Calculated properties

Q: What does DFT-r2SCAN give for Co<sub>8</sub>Ga in I4/mmm?
A: The interband ε2 (0.5 eV) is 128, the interband ε2 (0.75 eV) is 56, the interband ε2 (1 eV) is 40, the interband ε2 (1.25 eV) is 28, the interband ε2 (1.5 eV) is 26 and the interband ε2 (2 eV) is 21.